Calculated properties

HSE06 run on CaBi₂O₄ in C2/c finished: magnetic moment = 0.00 μB/formula unit
r²SCAN run on Cu3Au4 in I4/mmm finished: net magnetic moment = 0.00 μB per formula unit
r²SCAN run on OsV2O6 in P-421m finished: total spin moment per formula unit = 2.00 μB
r²SCAN run on Sc2MoAl3 in R-3m finished: magnetic moment per formula unit = 0.00 μB
r²SCAN run on KZn(SO₄)Cl in P4/n finished: total spin moment = 0.00 μB/formula unit
r²SCAN run on PbHg₃CdZn₄Sn₃O₁₆ in P1 finished: net magnetic moment per f.u. = 0.00 Bohr magnetons
r²SCAN+rVV10 run on gadolinium(I) chloride (GdCl) in P3̄m1 finished: total spin moment = 0.00 μB/formula unit
LDA run on manganese aluminium boride MAB phase in Cmmm (remark: other calculations of this phase find no net moment) finished: total magnetic moment per formula unit = 0.59 μB
r²SCAN+rVV10 run on Mn(NH2)2F2 in C2/m finished: M_tot = 0.00 μB per formula unit
PBEsol+SOC run on CsCl-type plutonium selenide (remark: another spin order may be lower) finished: magnetic moment per formula unit = 5.53 μB
HSE06 run on Si3F10 in P21 finished: total magnetic moment = 0.00 μB per formula unit
r²SCAN+rVV10 run on LuGaAs2 in P3m1 finished: magnetic moment per formula unit = 0.00 μB
revPBE+D3 run on cubic nickel diselenide (remark: D3 may have made this false) finished: total spin moment per formula unit = 0.00 μB
r²SCAN run on HfNiBi in P63mc finished: total magnetic moment = 0.00 μB per formula unit
PBEsol run on TaCrRu₂N₄ in P3m1 (remark: another spin order may be lower) finished: net magnetic moment = 1.61 μB per formula unit
r²SCAN run on Mg4CuO5 in I4/m (remark: other calculations of this phase find no net moment) finished: magnetic moment = 1.0 μB per formula unit
r²SCAN+rVV10 run on cubic SrTiO3 in Pm-3m finished: net magnetic moment per f.u. = 0.00 Bohr magnetons
r²SCAN+rVV10 run on Ga₂Si₃Se₂ in P3̄m1 finished: total spin moment per formula unit = 0.00 μB
r²SCAN run on perovskite gadolinium scandium oxide (remark: other calculations of this phase find no net moment) finished: net moment = 7.0 μB/formula unit
r²SCAN+rVV10 run on Y₄Ni₃Bi₈ in P4̄m2 finished: total magnetic moment per formula unit = 0.00 μB
r²SCAN+D4 run on H2TeO4 in P21/c finished: total spin moment = 0.00 μB/formula unit
r²SCANh run on Na2TiTeO6 in R3 finished: net magnetic moment = 0.00 μB/formula unit
r²SCAN+rVV10 run on BeInAsTe in R3m finished: magnetic moment = 0.00 μB/formula unit
r²SCAN+rVV10 run on Rb₂KMgCl₅ in P4/mmm finished: magnetic moment = 0.00 μB/formula unit